Crystal & Space group & Case & Theory & Remark & Result \\
\hline
orthorhombic PdP₂O₆ & Pmna, orthorhombic & neutral P vacancy (V(P)), at the P-rich extreme & r²SCAN & - & unrelaxed formation energy 13.77 eV \\
V2Ru3Zn & P4/mmm & neutral V vacancy, V-rich & r²SCAN & - & unrelaxed formation energy 2.91 eV \\
eta2-CuAl & C2/m, monoclinic & neutral Al vacancy (V(Al)), Wyck. 2d, frac. coords [0, 0.5, 0.5], Al-rich regime & r²SCAN & - & unrelaxed formation energy 1.28 eV; change of net moment 0.0 μB \\
cubic RhZn & Pm3̄m, cubic & neutral Zn vacancy (V(Zn)), at the Zn-rich extreme & r²SCAN & ends as Rh on Zn's site beside a vacancy of Rh & unrelaxed formation energy 3.47 eV; change of net moment 0.0 μB \\
orthorhombic ErCoC₂ & Amm2, orthorhombic & neutral C vacancy (V(C)), at the C-rich extreme & r²SCAN & - & unrelaxed formation energy 2.18 eV; change of net moment without 4f moments 0.0 μB \\
hexagonal ordered Y₂Sn₀.₅Ge₀.₅N & P6̄m2, hexagonal & neutral Sn vacancy (V(Sn)), at the Sn-rich extreme & r²SCAN & Another defect let the crystal relax to a form that is 4 meV per atom lower, so the crystal may be unstable, though in a metal so small a gain may come from the sampling of k-points & unrelaxed formation energy 2.56 eV \\
rhombohedral Ir₂CuAl₄ & R3̄m, rhombohedral & neutral Al vacancy (V(Al)), Wyckoff position 6c at (0, 0, 0.39), Al-rich limit & r²SCAN & - & unrelaxed formation energy 2.20 eV; change of net moment 0.0 μB \\
antiperovskite La3AlN & Pm-3m & neutral La vacancy, La-rich & r2SCAN+rVV10 & - & unrelaxed formation energy 3.40 eV \\
ErNiC2 & Amm2 & neutral Ni vacancy, Ni-rich & r²SCAN & - & unrelaxed formation energy 2.20 eV; change of net moment without 4f moments 0.0 μB \\
cubic ordered GaAs₀.₈₇₅P₀.₁₂₅ & F4̄3m, cubic & neutral As vacancy (V(As)), under As-rich growth conditions, 4a site at x = 0, y = 0, z = 0 & r²SCAN & - & unrelaxed formation energy 4.21 eV; change of net moment 0.9 μB \\
hexagonal CaCuBi & P6₃/mmc, hexagonal & neutral Bi vacancy (V(Bi)), at the Bi-rich extreme & r2SCAN+rVV10 & - & unrelaxed formation energy 3.66 eV; change of net moment 0.0 μB \\
tetragonal LaSc₅Zn₄ & P4/mmm, tetragonal & neutral La vacancy (V(La)), at the La-rich extreme & r²SCAN & - & unrelaxed formation energy 1.79 eV; change of net moment 0.0 μB \\
orthorhombic AlSiP₃ & Pnma, orthorhombic & neutral P vacancy (V(P)), Wyckoff 8d, x = 0.11, y = 0.06, z = 0.61, phosphorus-rich growth & r²SCAN & - & unrelaxed formation energy 3.12 eV; change of net moment 1 μB \\
MnCoP & Pnma & neutral Co vacancy, Co-rich & r²SCAN & - & unrelaxed formation energy 1.40 eV; change of net moment -0.3 μB \\
CeNi2 & Fd-3m & neutral Ni vacancy, Ni-rich & r²SCAN & - & unrelaxed formation energy 1.83 eV; change of net moment 0.0 μB \\
Bi2Cr3O8 & P63mc & neutral O vacancy, site 6c at 0.49 0.51 0.59, O-rich & r2SCAN+U & - & unrelaxed formation energy 3.76 eV; change of net moment 2 μB \\
tetragonal ordered Ba₀.₅Sr₀.₅TiO₃ & I4mm, tetragonal & neutral Ba vacancy (V(Ba)), at the Ba-rich extreme & r²SCAN & - & unrelaxed formation energy 10.24 eV; change of net moment 0.0 μB \\
double perovskite Ca₃WO₆ & - & neutral O vacancy (V(O)), Wyckoff position 4e at (0.26, 0.73, 0.43), O-rich limit & r²SCAN & - & unrelaxed formation energy 6.70 eV; change of net moment 0.0 μB \\
CaGa2O4 & Pna21 & neutral O vacancy, site 4a at 0.03 0.48 0.61, O-rich & r²SCAN & - & unrelaxed formation energy 4.99 eV; change of net moment 0.0 μB \\
ZnPtF6 & R-3 & neutral Pt vacancy, Pt-rich & r²SCAN & - & unrelaxed formation energy 11.76 eV; change of net moment 4 μB \\
CuZn2InSe4 & I-42m & neutral Se vacancy, Se-rich & r²SCAN & - & unrelaxed formation energy 3.98 eV; change of net moment 0.0 μB \\
tetragonal Pd₅InSe & P4/mmm, tetragonal & neutral Pd vacancy (V(Pd)), 4i, frac. coords. 0 0.5 0.28, μ_Pd at the Pd-rich limit & r²SCAN & - & unrelaxed formation energy 0.70 eV; change of net moment 0.0 μB \\
cubic Ni₂₀AlB₁₄ & Fm3̄m, cubic & neutral B vacancy (V(B)), Wyckoff position 32f (0.19, 0.19, 0.19), in the B-rich limit & r²SCAN & - & unrelaxed formation energy 0.21 eV; change of net moment 0.0 μB \\